MgZn3S4 (space group No. 160); HSE06; volume of the unit cell (hexagonal axes): 493.9 Å³; number of formula units Z: 3